Calculated properties

1. Ca$_2$PI in R-3m, (11-20)-plane biaxial strain: -0.8%: PET-OMat-S+D3(BJ) (machine-learned potential) strain energy 0.903 meV atom⁻¹, mean biaxial stress (tension positive) -0.639 GPa
2. ordered W$_{0.875}$Mo$_{0.125}$ in C2/m, (001) in-plane biaxial strain of +1.5%, no out-of-plane cell relaxation: EAM (force field) strain energy 15.14 meV atom⁻¹, mean biaxial stress (tension positive) 9.837 GPa
3. zinc silicon nitride in R3m, (0001)-plane biaxial strain: -0.75%: SevenNet-l3i5+D3(BJ) (machine-learned potential) strain energy 1.510 meV atom⁻¹, mean biaxial stress (tension positive) -3.107 GPa
4. HfSSe, freestanding sheet, in-plane ε$_{xx}$ = ε$_{yy}$ = +1.6%: PW91 strain energy 5.257 meV atom⁻¹, average in-plane stress σ$_{2D}$ (+ tensile, − compressive) 1.343 N/m